Simulation summary

Calculations on MgBeTe2 (space group P2/m) with r2SCAN+rVV10 yield a magnetization M of 0.00 μ_B/atom.
With DFT-r2SCAN, we obtain for orthorhombic Hf3Cr2In3 (space group Immm) (ferromagnetic (010) planes stacked antiferromagnetically) a magnetization M of 0.00 μ_B/atom.
Calculations on CaCu4As2 (space group R-3m) with rev-vdW-DF2 yield a magnetization M of 0.00 μ_B/atom.
With r2SCAN+U+rVV10, we obtain for monoclinic IrP2 (space group P21/c) a magnetization M of 0.00 μ_B/atom.
Calculations on orthorhombic Mo2CoRh5 (space group Amm2) with DFT-r2SCAN yield a magnetization M of 0.00 μ_B/atom.
Calculations on tetragonal Ti5Mo (space group P4/mmm) with DFT-r2SCAN yield a magnetization M of 0.00 μ_B/atom.
Calculations on rhombohedral Ti3Nb3Pb2 (space group R32) with DFT-PBEsol yield a magnetization M of 0.03 μ_B/atom.
Calculations on hexagonal MnRhZn6 (space group P-6m2) with DFT-r2SCAN yield a magnetization M of 0.45 μ_B/atom.